Calculated properties

compound	space group	method	elastic modulus c11 [GPa]	elastic modulus c12 [GPa]	elastic modulus c13 [GPa]	elastic modulus c33 [GPa]	elastic modulus c44 [GPa]
hexagonal GdNi₄B	P6/mmm	r²SCAN	279	108	114	314	74.0